First-principles data

Task: estimate the PBEsol+DMFT result for Ru2As3P in Pm.
Answer: largest lasting moment of a d shell in the paramagnet 0.037 μB and largest instantaneous moment of a d shell 1.420 μB

Task: estimate the PBEsol+DMFT result for ZnRhIrV in Imm2.
Answer: largest lasting moment of a d shell in the paramagnet 0.214 μB, largest instantaneous moment of a d shell 1.783 μB and mass enhancement of the quasiparticles 1.199

Task: estimate the PBEsol+DMFT result for A15 V3Si in Pm-3n (+0.8% uniaxial strain along [111]).
Answer: largest lasting moment of a d shell in the paramagnet 0.288 μB, largest instantaneous moment of a d shell 1.874 μB and mass enhancement of the quasiparticles 1.299

Q: What does PBEsol+DMFT give for Mn5Fe6Si in Immm?
A: The largest lasting moment of a d shell in the paramagnet is 2.645 μB and the largest instantaneous moment of a d shell is 3.057 μB.

Task: estimate the PBEsol+DMFT result for Cr substituting for Mg in spinel MgV2O4 in Fd-3m (1 in 4) (remark: not the ground state).
Answer: largest lasting moment of a d shell in the paramagnet 3.796 μB and largest instantaneous moment of a d shell 3.865 μB

Task: estimate the PBEsol+DMFT result for MoHfSi4 in P4/mmm.
Answer: largest lasting moment of a d shell in the paramagnet 0.060 μB, largest instantaneous moment of a d shell 1.691 μB and mass enhancement of the quasiparticles 1.020

Q: What does PBEsol+DMFT give for Pd9Ni2Au in P4/mmm (at 6 GPa)?
A: The largest lasting moment of a d shell in the paramagnet is 0.811 μB and the largest instantaneous moment of a d shell is 1.053 μB.

Q: What does PBEsol+DMFT give for SnRhZrLi in F-43m?
A: The largest lasting moment of a d shell in the paramagnet is 0.047 μB and the largest instantaneous moment of a d shell is 1.188 μB.

Task: estimate the PBEsol+DMFT result for a Cu substitutional on Fe in AlFeRu2 in R-3m (1/8 substitution).
Answer: largest lasting moment of a d shell in the paramagnet 2.582 μB and largest instantaneous moment of a d shell 2.823 μB

Task: estimate the PBEsol+DMFT result for Co3FeHf2 in P6_3/mmc.
Answer: largest lasting moment of a d shell in the paramagnet 1.137 μB, largest instantaneous moment of a d shell 2.079 μB and mass enhancement of the quasiparticles 1.859

Task: estimate the PBEsol+DMFT result for Ga2Mn2YC in P4/mmm (ε = -3% along [100], all other strain components zero).
Answer: largest lasting moment of a d shell in the paramagnet 1.351 μB, largest instantaneous moment of a d shell 2.320 μB and mass enhancement of the quasiparticles 2.599

Task: estimate the PBEsol+DMFT result for Ru3V in Pm-3m.
Answer: largest lasting moment of a d shell in the paramagnet 0.138 μB, largest instantaneous moment of a d shell 1.834 μB and mass enhancement of the quasiparticles 1.226

Q: What does PBEsol+DMFT give for alpha2-trititanium aluminide?
A: The largest lasting moment of a d shell in the paramagnet is 0.155 μB, the largest instantaneous moment of a d shell is 1.672 μB and the mass enhancement of the quasiparticles is 1.227.

Task: estimate the PBEsol+DMFT result for VWGe in P4/nmm.
Answer: largest lasting moment of a d shell in the paramagnet 0.595 μB, largest instantaneous moment of a d shell 2.012 μB and mass enhancement of the quasiparticles 1.403

Q: What does PBEsol+DMFT give for Al4Fe5Si in P4/mmm?
A: The largest lasting moment of a d shell in the paramagnet is 0.554 μB, the largest instantaneous moment of a d shell is 1.713 μB and the mass enhancement of the quasiparticles is 1.611.

Q: What does PBEsol+DMFT give for half-Heusler BiRhZr (biaxial ε_∥ = -2%, (001) plane)?
A: The largest lasting moment of a d shell in the paramagnet is 0.003 μB and the largest instantaneous moment of a d shell is 1.159 μB.

Task: estimate the PBEsol+DMFT result for Mn2PbCl6 in P-31m.
Answer: largest lasting moment of a d shell in the paramagnet 4.865 μB and largest instantaneous moment of a d shell 4.878 μB

Task: estimate the PBEsol+DMFT result for Co9Cr2Ti in P4/mmm.
Answer: largest lasting moment of a d shell in the paramagnet 0.245 μB, largest instantaneous moment of a d shell 2.041 μB and mass enhancement of the quasiparticles 1.525

Task: estimate the PBEsol+DMFT result for molybdenum digermanide in P6_222 (biaxial ε_∥ = +0.75%, (0001) plane).
Answer: largest lasting moment of a d shell in the paramagnet 0.025 μB, largest instantaneous moment of a d shell 1.730 μB and mass enhancement of the quasiparticles 1.077

Task: estimate the PBEsol+DMFT result for Mo2LuSi2 in I4/mmm.
Answer: largest lasting moment of a d shell in the paramagnet 0.197 μB, largest instantaneous moment of a d shell 1.737 μB and mass enhancement of the quasiparticles 1.128

Q: What does PBEsol+DMFT give for AlGa2Co3 in P4/mmm?
A: The largest lasting moment of a d shell in the paramagnet is 0.221 μB and the largest instantaneous moment of a d shell is 1.373 μB.

Q: What does PBEsol+DMFT give for Rh3Mn2Sb in P-3m1 (biaxial ε_∥ = +1.5%, (0001) plane)?
A: The largest lasting moment of a d shell in the paramagnet is 3.987 μB and the largest instantaneous moment of a d shell is 4.079 μB.

Task: estimate the PBEsol+DMFT result for Ru4ZrMg in F-43m.
Answer: largest lasting moment of a d shell in the paramagnet 0.192 μB, largest instantaneous moment of a d shell 1.553 μB and mass enhancement of the quasiparticles 1.256

Q: What does PBEsol+DMFT give for a Sb substitutional on Fe in L12 Pd3Fe (11.1% Sb doping)?
A: The largest lasting moment of a d shell in the paramagnet is 3.029 μB and the largest instantaneous moment of a d shell is 3.133 μB.